Calculated properties

We ran r2SCAN+rVV10 on the (101) surface plane of monoclinic KSb (potassium antimonide) (space group #14) and found that its surface energy is 0.27 J/m². We ran r2SCAN with HSE06 band edges on Ca vacancy in Ca2SiB2O7 (space group P-421m) and found that its emission width at 300 K (electron capture at charge -1) is 0.87 eV. When LiAlB14 (space group Imma) is calculated with r2SCAN, the field gradient Vzz (Li) is 0.088 ×10²¹ V/m², the field gradient's asymmetry (Li) is 0.25, the quadrupole coupling size (Li) is 0.085 MHz, the highest NQR line (Li) is 0.043 MHz, the field gradient Vzz (Al) is 4.83 ×10²¹ V/m² and the field gradient's asymmetry (Al) is 0.87. We ran r2SCAN+U on orthorhombic Li5NiF8 (lithium nickel fluoride) (space group #65) and found that its electron effective mass is 4.70 electron masses. When Ca2IrPtN2 (space group Pmmm) is calculated with PBEsol, the volume is 16.3 Å³ per atom. When orthorhombic Ba-Pt compound Ba3Pt (space group #65) is calculated with r2SCAN+rVV10, the theoretical band gap is 0.00 eV. When spinel CdIn2O4 (space group Fd-3m) is calculated with r2SCAN shifted to the HSE06 gap, the direct absorption at 589 nm is 0.00 per μm and the efficiency of an ideal solar cell 0.5 μm thick by direct absorption is 5.4 %. When tetragonal Ba4La2Cu2O9 (barium lanthanum copper oxide) (space group #118) is calculated with HSE06, the theoretical band gap is 3.55 eV. When Al2In2PAsSb2 (space group Fmm2) is calculated with TPSS, the theoretical smallest direct gap is 0.376 eV. When cubic Hf4N (hafnium nitride) (space group #221) is calculated with r2SCAN, the bulk modulus is 153 GPa. We ran r2SCAN on trigonal KLa9Si6O26 (space group #143) and found that its theoretical least direct gap is 4.91 eV. We ran r2SCAN with HSE06 band edges on a cadmium interstitial in orthorhombic Cd2BeO3 (cadmium beryllium oxide) (space group #36) (under the most favorable growth conditions for the defect) (remark: further charges may be stable) and found that its formation energy with Fermi level at valence band top (charge 0) is 3.44 eV.